DFT results

According to DFT-r2SCAN, YScO₂S (P4mm, tetragonal) (remark: signs depend on the cell's orientation) has a d15 of 10.4 pC/N, a d31 of -0.3 pC/N and a d33 of 3.1 pC/N.

According to DFT-r2SCAN, MgIn2O4 (P4122) (remark: signs depend on the cell's orientation) has a d14 of -0.1 pC/N.

According to r2SCAN+rVV10 and r2SCAN, ZnInAlTe₄ (I4̄, tetragonal) (remark: signs depend on the cell's orientation) has a d14 of -3.6 pC/N, a d15 of 1.8 pC/N, a d31 of 1.6 pC/N and a d36 of -6.6 pC/N.